Calculated properties

GaYS₃ (Ama2), Ga interstitial / HSE06 / E(+3/+1) - E_VBM: 0.80 eV / E_CBM - E(+3/+1): 2.04 eV
Ca₃WO₆ (tricalcium tungstate) (R-3), Li-for-Ca substitution / r2SCAN with HSE06 band edges / E(0/−1) - E_VBM: 1.59 eV / E_CBM - E(0/−1): 3.28 eV